Within r2SCAN with HSE06 band edges, Au on Hf's site in monoclinic HfO2 (P21/c) is found to have a photoluminescence linewidth at 300 K for recombination of a valence-band hole with the defect in charge state -2 of 0.66 eV.
Within r2SCAN with HSE06 band edges, H_i in half-Heusler TaPtGa is found to have a photoluminescence linewidth at 300 K for recombination of a valence-band hole with the defect in charge state -1 of 0.19 eV.
Within r2SCAN with HSE06 band edges, N on O's site in Bi14O16(SeO4)5 (C2) (site 4c at 0.19 0.76 0.95) is found to have a FWHM at 300 K of the luminescence from electron capture by a centre of charge 0 of 0.55 eV.
Within r2SCAN+rVV10 with HSE06 band edges, Se vacancy in Ba2OSe (Pmn21) (remark: further charges may be stable) is found to have a photoluminescence linewidth at 300 K for recombination of a valence-band hole with the defect in charge state +1 of 0.42 eV.
C_O in Cu2O (Pn-3m) was studied in HSE, where its FWHM at 300 K of the luminescence from electron capture by a centre of charge 0 equals 0.20 eV.
Ca_i in Ca4(CN2)N2 (Pnma) was studied in r2SCAN with HSE06 band edges (remark: further charges may be stable), where its photoluminescence linewidth at 300 K for recombination of a valence-band hole with the defect in charge state 0 equals 0.61 eV.
Within r2SCAN with HSE06 band edges, Sn_Bi in monazite-type BiPO4 (P2_1/c) is found to have a FWHM at 300 K of the luminescence from electron capture by a centre of charge 0 of 0.78 eV.
Li_Zn in Sr3ZnPdO6 (R-3c) was studied in r2SCAN with HSE06 band edges (remark: further charges may be stable), where its FWHM at 300 K of the luminescence from electron capture by a centre of charge 0 equals 0.48 eV.
H_i in LiNbO3-type MgTiO3 (R3c) was studied in r2SCAN with HSE06 band edges, where its photoluminescence linewidth at 300 K for recombination of a valence-band hole with the defect in charge state 0 equals 0.65 eV.
Within DD-RSH-CAM, P vacancy in InAlP2 (P-4m2) is found to have a photoluminescence linewidth at 300 K for recombination of a valence-band hole with the defect in charge state 0 of 0.32 eV.
Within r2SCAN+rVV10 with HSE06 band edges, Cl_S in SbPS4 (P-1) (site 2i at 0.24 0.63 0.66) is found to have a FWHM at 300 K of the luminescence from electron capture by a centre of charge 0 of 0.58 eV.
Interstitial O in fergusonite LuNbO4 (C2/c) was studied in r2SCAN with HSE06 band edges, where its FWHM at 300 K of the luminescence from electron capture by a centre of charge -1 equals 0.65 eV.
Within r2SCAN with HSE06 band edges, V_Ge in Be2Ge2As3P (C2) (remark: further charges may be stable) is found to have a FWHM at 300 K of the luminescence from electron capture by a centre of charge +1 of 0.34 eV.
Al_Ti in Hf3TiO8 (P-1) was studied in DD-RSH-CAM, where its FWHM at 300 K of the luminescence from electron capture by a centre of charge 0 equals 0.74 eV.
Within r2SCAN with HSE06 band edges, N_In in InAl3N4 (Cm) is found to have a FWHM at 300 K of the luminescence from electron capture by a centre of charge +1 of 0.64 eV.
Within r2SCAN with HSE06 band edges, P_S in KAuS5 (Ibam) (site 16k at 0.21 0.18 0.11) is found to have a photoluminescence linewidth at 300 K for recombination of a valence-band hole with the defect in charge state -1 of 0.30 eV.
Within r2SCAN with HSE06 band edges, Mg on Li's site in LiScO2 (I41/amd) (remark: further charges may be stable) is found to have a photoluminescence linewidth at 300 K for recombination of a valence-band hole with the defect in charge state 0 of 0.63 eV.
Within r2SCAN with HSE06 band edges, V_B in SrB2S4 (P2_1/c) (site 4e at 0.47 0.58 0.57) (remark: further charges may be stable) is found to have a FWHM at 300 K of the luminescence from electron capture by a centre of charge -2 of 0.51 eV.
Within r2SCAN with HSE06 band edges, Cd_Ag in Ag3Cu3P2S8 (P1) (site 1a at 0.01 0.47 0.74) (remark: further charges may be stable) is found to have a photoluminescence linewidth at 300 K for recombination of a valence-band hole with the defect in charge state -1 of 0.41 eV.
V_O in BaSr2O3 (P-3m1) (site 2d at 1/3 2/3 0.82) was studied in r2SCAN with HSE06 band edges (remark: further charges may be stable), where its photoluminescence linewidth at 300 K for recombination of a valence-band hole with the defect in charge state +1 equals 0.48 eV.
Within DD-RSH-CAM, P on N's site in α-Si3N4 (P31c) (site 6c at 0.0 0.69 0.04) (remark: further charges may be stable) is found to have a FWHM at 300 K of the luminescence from electron capture by a centre of charge +1 of 0.64 eV.
Cr_Cu in wittichenite BiCu3S3 (site 4a at 0.06 0.17 0.6) was studied in r2SCAN with HSE06 band edges, where its photoluminescence linewidth at 300 K for recombination of a valence-band hole with the defect in charge state 0 equals 0.26 eV.
Within r2SCAN with HSE06 band edges, F vacancy in CaF2 (Pnma) (site 4c at 0.48 0.25 0.84) is found to have a photoluminescence linewidth at 300 K for recombination of a valence-band hole with the defect in charge state 0 of 0.79 eV.
Within r2SCAN+rVV10 with HSE06 band edges, Sb_Se in HfSe3 (P2_1/m) (site 2e at 0.61 0.25 0.83) is found to have a photoluminescence linewidth at 300 K for recombination of a valence-band hole with the defect in charge state -1 of 0.24 eV.